| formula | symmetry | functional | result |
|---|---|---|---|
| tetragonal EuSnSeTe | No. 119 | DFT (PBEsol) | conventional cell volume (Z = 4) 474.5 Å³ |
| hexagonal YAgPb | No. 189 | PET-OMat-S (machine-learned potential) | conventional cell volume (Z = 3) 225.4 Å³ |
| orthorhombic MgZn3S4 | No. 38 | DFT (PBEsol) | conventional cell volume 336.4 Å³; number of formula units Z 2; volume per atom 21.02 Å³ |
| orthorhombic C2H2AgN7O4 | No. 19 | r2SCAN+rVV10 | cell volume 703.4 Å³; number of atoms in the cell 64; volume per atom 10.99 Å³ |
| trigonal (H3O)2HfF6 | No. 164 | r2SCAN+rVV10 | cell volume V 185.4 Å³; number of formula units Z 1 |
| tetragonal BiCdO2Cl | No. 107 | r2SCAN+rVV10 | cell volume V 176.2 Å³; number of atoms in the cell 10 |
| trigonal Co2AlSi2 | No. 156 | r2SCAN meta-GGA | volume of the unit cell (5 atoms) 60.15 Å³ |
| orthorhombic In3Ga2AlSb6 | No. 21 | SevenNet-0 (machine-learned potential) | cell volume 799.4 Å³; number of formula units Z 2 |
| orthorhombic W2IrPt | No. 25 | DFT (PBEsol) | unit cell volume (Z = 1) 59.45 Å³ |
| orthorhombic YRuSi | No. 62 | DFT (PBEsol) | cell volume (Z = 4) 209.3 Å³; volume per atom 17.44 Å³ |
| hexagonal TaAg2 | No. 191 | r2SCAN meta-GGA | unit-cell volume 51.12 Å³; number of atoms in the cell 3 |
| rhombohedral HfHgS2 | No. 166 | r2SCAN meta-GGA | unit cell volume (hexagonal axes, Z = 3) 334.9 Å³ |